We ran r²SCAN+rVV10 on PtBi3 (space group P21/m) and found that its number of 5d electrons per platinum atom in filled states is 9.0, its barycentre of the filled part of the Pt 5d band referenced to the Fermi energy is -3.54 eV, its number of 6s electrons per bismuth atom in filled states is 1.9, its barycentre of the filled part of the Bi 6s band referenced to the Fermi energy is -10.91 eV, its number of 6p electrons per bismuth atom in filled states is 3.1 and its barycentre of the filled part of the Bi 6p band referenced to the Fermi energy is -3.04 eV.

We ran PBEsol on AuCuY10 (space group #139) (on the lattice of La10CuAu) and found that its min. optical phonon freq. at Γ (imag. as negative) is 35.99 cm-1.

We ran r²SCAN + SOC on conduction electrons in PdCs2I6 (space group #225) (remark: The undoped crystal's own electrons and holes change the coefficient by 10 μV/K or more up to 10¹⁹ per cm³ at 300 K, up to 10²⁰ at 600 K and up to 10²⁰ at 900 K, and the second set's often at heavier doping and lower temperature too. Those values hang on the gap, and on giving electrons and holes the same relaxation time. r2SCAN usually makes a gap too narrow. HSE06 gives these bands a gap of 0.40 eV) and found that its peak thermoelectric power factor per relaxation time at 300 K is 7.3 ×10¹⁰ W/(m K² s), its peak thermoelectric power factor per relaxation time at 600 K is 16 ×10¹⁰ W/(m K² s) and its peak thermoelectric power factor per relaxation time at 900 K is 19 ×10¹⁰ W/(m K² s).

When C2H3P (space group #36) (at 4.5 GPa) is calculated with PET-OMat-S+D3(BJ) (machine-learned potential) (remark: doubtful: it relaxed to a cell whose proportions differ from the given one's by over 8%), the min. optical phonon freq. at Γ (imag. as negative) is 106.0 cm-1.

When In3Na2Ge (space group #8) is calculated with r2SCAN, the spectral reflectance R(λ) at 450 nm is 60 %, the spectral reflectance R(λ) at 550 nm is 55 %, the spectral reflectance R(λ) at 633 nm is 51 % and the spectral reflectance R(λ) at 650 nm is 51 %.

We ran r²SCAN shifted to the HSE06 gap on Li7NbN4 (space group P42/nmc) and found that its static index of refraction (electronic only) is 2.18, its high-frequency relative permittivity is 4.77, its refractive index at a wavelength of 589 nm is 2.27, its birefringence in the long-wavelength limit is 0.014, its double refraction for 589 nm light is 0.019 and its Abbe coefficient is 20.

When positive charge carriers (holes) in MgAg2GeS4 (space group #31) is calculated with HSE06 + SOC, the (S²σ/τ)_max at T = 300 K subject to abs(S) ≥ 100 μV/K is 9.5 ×10¹⁰ W/(m K² s).

When Hf3Cd3AgF20 (space group #176) is calculated with r²SCAN shifted to the HSE06 gap, the computed absorption edge offset above E_g is 0.00 eV, the direct absorption onset at α = 10 μm⁻¹ is 2.85 eV, the α at 589 nm (direct transitions only) is 0.00 per μm and the theoretical maximum power conversion efficiency of a 0.5 μm thick solar cell from direct absorption is 6.3 %.

When AgZr4Si4 (space group #12) is calculated with r2SCAN, the L* value is 75, the a* (CIELAB colour) is 0.00, the b* coordinate in CIELAB colour space is 3 and the C* (CIELAB color) is 3.

We ran HSE06 on Mo4CoNb (space group #35) (remark: without LO-TO splitting) and found that its highest phonon wavenumber at q = 0 (without LO–TO splitting) is 279 cm-1.

We ran EAM (force field) on Cu4AgZr (space group #216) and found that its min. optical phonon freq. at Γ (imag. as negative) is 80.83 cm-1.

When CeZr3C2N2 (space group R-3m) is calculated with r2SCAN, the computed E_gap is 0.00 eV.

When a (0001) slab of Sc3Li2P3S (space group #160) is calculated with r2SCAN, the surface energy σ is 0.49 J/m².

We ran r²SCAN+rVV10 on CuKTeSe3 (space group #11) and found that its average QTAIM atomic volume of K is 21.2 Å3, its average QTAIM atomic volume of Cu is 13.8 Å3, its average QTAIM atomic volume of Te is 22.1 Å3 and its average QTAIM atomic volume of Se is 33.3 Å3.

We ran r2SCAN on TiScP2 (space group #123) and found that its density of states within about 0.2 eV of the Fermi energy is 0.477 states/eV per atom and its mean magnitude of the group velocity on the Fermi surface is 4.939 10⁵ m/s.

We ran r2SCAN on Zr4C3Cl2 (space group P-3m1) and found that its modulus of rigidity is 35 GPa and its Young's modulus is 87 GPa.

When BiMgO5P (space group #14) (at 300 K) is calculated with r2SCAN, the lattice thermal conductivity κ_L of an individual 100 nm crystallite along the a axis is 1.9 W/mK, the b-axis lattice thermal conductivity of a single 100 nm grain is 1.9 W/mK and the lattice thermal conductivity κ_L of an individual 100 nm crystallite along the c axis is 2.0 W/mK.

We ran r²SCAN + SOC on Ba2ZrS4 (space group Pnma) and found that its r2SCAN band gap with spin-orbit coupling is 2.74 eV.

We ran r2SCAN on AgPH2Se4 (space group P1) and found that its electron effective mass is 1.30 m_e.

When AuYOSe (space group #67) is calculated with r²SCAN shifted to the HSE06 gap, the static index of refraction (electronic only) is 2.92, the high-frequency relative permittivity is 8.53, the refractive index at a wavelength of 589 nm is 3.62, the birefringence in the long-wavelength limit is 0.176, the double refraction for 589 nm light is 1.292 and the direct absorption onset at α = 1 μm⁻¹ is 1.95 eV.

When MoLiRbO4 (space group #9) is calculated with r2SCAN (remark: signs depend on the cell's orientation), the d31 is -3.1 pC/N, the d32 is -8.0 pC/N, the d33 is 10.9 pC/N and the d35 is 8.9 pC/N.

We ran r²SCAN + SOC on CuAsO3 (space group R-3) (remark: The undoped crystal's own electrons and holes change the coefficient by 10 μV/K or more up to 10²¹ per cm³ at 300 K, up to 10²¹ at 600 K and up to 10²¹ at 900 K, and the second set's often at heavier doping and lower temperature too. Those values, of which some even have their sign reversed, hang on the overlap, and on giving electrons and holes the same relaxation time. r2SCAN can close a real gap. HSE06 gives these bands a gap of 0.80 eV; The holes are so heavy that they may hop rather than move in bands, which the calculation assumes) and found that its electrical conductivity per relaxation time σ/τ of the undoped material at 300 K is 8.9 ×10¹⁸ per Ω m s, its electrical conductivity per relaxation time σ/τ of the undoped material at 600 K is 17 ×10¹⁸ per Ω m s and its electrical conductivity per relaxation time σ/τ of the undoped material at 900 K is 25 ×10¹⁸ per Ω m s.

We ran MS1 on a neutral Cr-site vacancy in AlPt2Cr (space group #123) (32-atom cell) and found that its density of states within about 0.4 eV of the Fermi energy is 0.458 states/eV per atom, its spin polarization near the Fermi level is 33.60 %, its total spin moment per cell is 26.02 μ_B and its largest local magnetic moment (spin contribution) is 3.384 μ_B.

When TcCu2I6 (space group #148) is calculated with r²SCAN+rVV10, the computed E_gap is 0.46 eV.

When PbO on Mo0.75W0.25Se2 is calculated with r²SCAN+rVV10 with HSE06 band edges, the E_c(PbO) - E_c(Mo0.75W0.25Se2) is 1.80 eV.

When Cu3Pd (space group #194) is calculated with HISS, the computed E_gap is 0.00 eV. When Cu3Pd (Fm-3m) is measured, the band gap is 0 eV (a metal, no gap).

When Fe2CaAs2 (space group #139) is calculated with r2SCAN, the crystallographic density D_x is 5.39 g/cm³, the energy relative to competing phases is 7 meV per atom, the cohesive energy E_c is 4.01 eV per atom and the density of states at the Fermi level is 0.11 per eV per atom.

When Zn3Se2Te (space group #156) is calculated with OFR2, the electron effective mass is 0.11 m_e.

We ran r2SCAN on a neutral O vacancy in H-type La2Si2O7 (space group P-1) and found that its vacancy-induced Δμ_tot is 0.00 μ_B.

When a neutral In-site vacancy in spinel In2CdS4 (In-rich) is calculated with r2SCAN, the defect formation energy is 5.25 eV.

When GaInNAs (space group #160) (-3% biaxial strain in the (0001) plane, other dimensions held) is calculated with r2SCAN (remark: without LO-TO splitting), the highest phonon wavenumber at q = 0 (without LO–TO splitting) is 593 cm-1.

When Fe4MnSiB2 (space group #140) (at 300 K) is calculated with r2SCAN, the median free path ℓ of the phonons that carry heat is 48 nm, the median group velocity of heat-carrying phonons is 3.7 km s⁻¹ and the median heat-carrier lifetime is 13 ps.